DFT results

DFT (r2SCAN) gives Fe₄Pd₁₅Pt (#123) a volume of the conventional unit cell of 290.2 Å³, a number of formula units Z of 1 and a volume per atom of 14.51 Å³.

PET-MAD-S 1.6 (machine-learned potential) gives Mg₂SeTe (#123) a unit-cell volume of 94.01 Å³, a number of atoms in the cell of 4 and a volume per atom of 23.50 Å³.